DFT results

When PdCo (Pm$\bar{3}$m, cubic) is calculated with SevenNet-l3i5 (machine-learned potential), the cell volume V is 27.59 Å³ and the number of atoms in the cell is 2.
When HgAuCuSiSe$_{4}$ (I$\bar{4}$, tetragonal) is calculated with DFT (LDA), the conventional cell volume (Z = 2) is 365.4 Å³.
When Bi$_{2}$In$_{4}$Ca (C2/m, monoclinic) is calculated with hybrid DFT (HSE06), the cell volume is 397.3 Å³ and the number of formula units Z is 2.
When ZrHf (P$\bar{6}$m2, hexagonal) is calculated with AM05, the volume of the conventional unit cell is 44.24 Å³, the number of formula units Z is 1 and the volume per atom is 22.12 Å³.
When BiLiO$_{2}$ (P2$_{1}$/m, monoclinic) is calculated with MACE-MPA-0+D3(BJ) (machine-learned potential), the unit-cell volume is 119.7 Å³ and the number of atoms in the cell is 8.
We ran DFT (r2SCAN) on SrCo2Al9 (P6/mmm) and found that its unit cell volume (Z = 1) is 208.1 Å³.
When L12 ZrAl3 (Pm-3m) is calculated with DFT (r2SCAN), the unit cell volume is 68.20 Å³ and the number of formula units Z is 1.
We ran DFT-PBE on NiMnP (Pnma, orthorhombic) and found that its conventional cell volume is 136.0 Å³ and its number of formula units Z is 4.